Compound; Space group; Method; Result
Ag10PtAu; Fmmm; HSE12s; cell volume V (Z = 4) 840.0 Å³
K2ThF7; C2/c; DFT (r2SCAN); "volume of the conventional unit cell 618.8 Å³; number of formula units Z 4; volume per atom 15.47 Å³"
PbSiGe2; Pmm2; RPBE; "unit cell volume 112.0 Å³; number of formula units Z 1"
La2CoRu3Ga4; P-4m2; DFT (r2SCAN); "conventional cell volume 185.3 Å³; number of atoms in the cell 10"
Sr2Cu2O3; Fdd2; DFT (r2SCAN); "cell volume 891.5 Å³; number of atoms in the cell 56"
low cristobalite (silicon dioxide); -; MACE-MPA-0 (machine-learned potential); cell volume (12 atoms) 186.1 Å³
LaSeS; Cm; r2SCAN+SOC; "conventional cell volume (Z = 4) 339.1 Å³; volume per atom 28.26 Å³"
Ca2PH; P4/nmm; hybrid DFT (HSE06); "unit cell volume 152.0 Å³; number of formula units Z 2"
MoB2O6; Pmn21; DFT (r2SCAN); "unit cell volume 216.0 Å³; number of formula units Z 2; volume per atom 12.00 Å³"
InGaPAs; Cm; GFN1-xTB (tight binding); "conventional cell volume 584.9 Å³; number of atoms in the cell 24"
Ta2TiSi2C5; P3m1; hybrid DFT (HSE06); "volume of the conventional unit cell 123.0 Å³; number of formula units Z 1"
Co2VGa; Fm-3m; DFT (PBEsol); conventional cell volume (16 atoms) 183.7 Å³